Calculated properties

According to DFT-r2SCAN, Pb2(PO4)I in P21/c, monoclinic has an average Bader volume per Pb atom of 24.1 Å^3, an average Bader volume per P atom of 2.8 Å^3, an average Bader volume per O atom of 15.1 Å^3 and an average Bader volume per I atom of 50.5 Å^3.
According to DFT-r2SCAN, Ca3CuIn3Ge2 in P-62m has an average Bader volume per Ca atom of 14.4 Å^3, an average Bader volume per Cu atom of 20.7 Å^3, an average Bader volume per In atom of 26.3 Å^3 and an average Bader volume per Ge atom of 31.5 Å^3.
According to DFT-r2SCAN, Y4Ir3Pd in P4/mmm, tetragonal has an average Bader volume per Y atom of 14.1 Å^3, an average Bader volume per Ir atom of 27.3 Å^3 and an average Bader volume per Pd atom of 23.8 Å^3.
According to DFT-r2SCAN, ScNi4Rh in F-43m has an average Bader volume per Sc atom of 9.7 Å^3, an average Bader volume per Ni atom of 11.9 Å^3 and an average Bader volume per Rh atom of 17.6 Å^3.